First-principles data

crystal	symmetry	system	method	remark	result
BiCu2O6P	Pnma	absolute temperature 600 K	DFT-r2SCAN	-	κL 1.5 W m-1 K-1; isotopically pure κph 1.5 W m-1 K-1; polycrystalline lattice thermal conductivity (100 nm grain size) 1.4 W m-1 K-1; lattice contribution to the thermal diffusivity 0.47 mm²/s; CV 3.14 MJ/(m³ K); Cv-weighted anharmonic phonon linewidth as % of frequency 5.2
Ba3Sc(CO3)F7	Cmcm	-	r2SCAN+U ΔSCF, scaled to measurement	-	predicted lowest Ce³⁺ 4f → 5d excitation energy 4.35 eV
BaSr2CaIn4	R-3m	-	DFT-r2SCAN	metallic, and in good metals electrons carry most of the heat	B/G 1.86; compressional wave velocity 3.19 km/s; transverse elastic wave velocity vt 1.78 km/s; average speed of sound 1.99 km/s; T_Debye 183 K; κ_min 0.36 W m-1 K-1
(111)-oriented Mn5PdPt4 surface	C2/m	-	DFT-r2SCAN	-	WF 4.27 eV
Pd7Zn	I4/mmm	-	DFT-HSE06	-	density of states N(E) averaged over approximately EF ± 0.2 eV 0.844 states/eV per atom
In2Pd	-	(111)-oriented slab, ca. 7 Å thick, outermost indium exchanged for aluminum	DFT-HSE06	-	calculated band gap 0.00 eV
BaMg2Ga2	I4/mmm	-	DFT-r2SCAN	-	intensity reflection coefficient at 450 nm 50 %; intensity reflection coefficient at 550 nm 55 %; intensity reflection coefficient at 633 nm 58 %; intensity reflection coefficient at 650 nm 59 %
Cu2InTa2	I4/mmm	-	DFT-HSE06	-	density of states N(E) averaged over approximately EF ± 0.2 eV 0.655 states/eV per atom
Au2GaPdSc4	R-3m	-	DFT-r2SCAN	-	C33 184.3 GPa; C44 37.45 GPa; Poisson's ratio (Voigt–Reuss–Hill average) 0.337; isotropic aggregate VP 4.439 km/s; aggregate shear-wave velocity VS 2.204 km/s; elastic-constant Debye temperature TD 276.5 K
(100)-oriented Gd2O5Zr surface	Cmcm	terminated by Gd2O5Zr over Gd2O5Zr	DFT-r2SCAN	-	surface energy per unit area 0.86 J/m2
B2Ba4N4O	Cmce	potassium at the barium position, Wyckoff position 8f (0, 0.19, 0.31), at the chemical potential limit most favorable to the defect	r2SCAN with HSE06 band edges	further charges may be stable	E_f(q = 0, EF = E_VBM) 2.10 eV; E_f(q = -1, EF = E_VBM) 2.67 eV
NbSb2Si2Ta	P4mm	-	DFT-r2SCAN	-	volume-specific absorption cross-section σ_abs/V of a small sphere in H₂O (400–700 nm) 6.1 μm²/μm³; volume-specific absorption cross-section σ_abs/V of a small sphere in H₂O (700–1350 nm) 2.8 μm²/μm³
Ba2N2Zn	I4/mmm	zinc on the barium site, at the defect's most favorable μ limit	r2SCAN with HSE06 band edges	-	E_f(q = +2, EF = E_VBM) 1.98 eV; E_f(q = +1, EF = E_VBM) 2.61 eV; E_f(q = 0, EF = E_VBM) 2.27 eV
C4V3Zr	Pmm2	cell parameters taken from TiV3C4	DFT-HSE06	-	density of states N(E) averaged over approximately EF ± 0.2 eV 0.309 states/eV per atom
Mn4TiV5	P4/mmm	-	r2SCAN + SOC	-	orbital contribution to the Ti magnetic moment with spins oriented along the c axis -0.005 Bohr magnetons
C14H12O8S4	P-1	under uniaxial strain of +1.2% in the [100] direction	HSE06+D3(BJ)	-	calculated direct band gap 1.639 eV; directional harmonic mean hole mass ⟨1/mh*⟩⁻¹ 2.164 m0
GeTeSe	Cc	-	r2SCAN+rVV10	-	magnetization M 0.00 Bohr magnetons per atom
BrCl2Cs2IYb	I4mm	-	r2SCAN+rVV10	-	effective mass of electrons 0.36 m0
Cu2S5Sb2	C2/m	2D slab, 1 ML	r2SCAN+D3(BJ)	-	cleavage energy 0.37 J/m2
TaPd2Al	P4/mmm	+1% biaxial strain in the (001) plane	HISS+SOC	-	frequency of the lowest Γ-point optical mode (negative values denote imaginary frequencies) 119.2 cm-1
PSb3Si4Ta2V2	I4mm	-	DFT-PBEsol	-	density of states N(E) averaged over approximately EF ± 0.4 eV 0.308 states/eV per atom; Voigt–Reuss–Hill shear modulus 106.3 GPa; Hill Young's modulus EH 258.7 GPa; Γ-point frequency of the computational cell's topmost phonon branch 460.4 cm-1; energy of mixing ΔE_mix (reference states: TaVSi2Sb2 and TaVSi2P2, both in space group P4mm) 65.54 meV/atom; Poisson's ratio (Voigt–Reuss–Hill average) 0.217
Ni2HfSb	P63/mmc	-	DFT-r2SCAN	-	modulus of rigidity 69.3 GPa; elastic modulus (E) 182 GPa; Poisson's ratio (μ) 0.32; ρ 11.1 g/cc; incompressibility K 162 GPa; universal anisotropy index A^U 0.13
(11-20)-oriented Ga2Mg3PdY3 surface	P-62m	terminated by half a plane of Mg over 2 Mg	DFT-r2SCAN	-	WF 3.50 eV
I41md NbAs(001) on I4/mcm Ni2B(110)	-	-	r2SCAN+rVV10	-	minimum distance across the interface d_min 2.30 angstrom
AsSr2Zn	Amm2	-	r2SCAN+rVV10	-	position of the reflectivity dip 420 nm; minimum reflectance of the dip 31 %
melt-quenched amorphous Si27.9B6.5O65.6	-	-	r2SCAN+rVV10	a learned potential made the glass; the cells have voids	harmonic phonon specific heat at 500 K 1.00 J/(g K); harmonic phonon specific heat at 600 K 1.07 J/(g K)
Co5MnTl6	Cmmm	-	DFT-HSE06	-	density of states N(E) averaged over approximately EF ± 0.4 eV 0.359 states/eV per atom; spin polarization around the Fermi energy -10.72 %; largest local spin magnetic moment μ_spin 4.612 Bohr magnetons
Ba3NiOs2O9	P-3m1	-	r2SCAN+U shifted to the HSE06 gap	-	ordinary refractive index at 589 nm 2.84; index of refraction along c at a wavelength of 589 nm 2.80
melt-quenched amorphous Hf20.7Si12.7O66.7	-	-	r2SCAN+rVV10	a learned potential made the glass	Cahill-Pohl lower limit to the thermal conductivity at 300 K 0.87 W m-1 K-1; high-temperature minimum thermal conductivity (Cahill model) 0.95 W m-1 K-1; longitudinal sound velocity 4.32 km/s; transverse sound velocity 2.44 km/s
michenerite (BiPdTe)	-	(111)-oriented surface, terminated by half a plane of Bi over Te and, on the other side, terminated by half a plane of Bi over 3 Te	r2SCAN+rVV10	-	average surface energy of the two slab faces 0.89 J/m2; directionally averaged mean tensile surface stress f 1.0 N/m
VO2	Pnma	-	r2SCAN+U	-	saturation magnetization 0.35 T
magnesium cyanamide (MgCN2)	P63/mmc	-	HSE06+BSE	-	lowest direct exciton binding energy 1.196 eV; n at 589 nm including e–h interaction 1.893